Computed values

AlSbO4 (space group Pbcn); r²SCAN; volume of the conventional unit cell (24 atoms): 237.6 Å³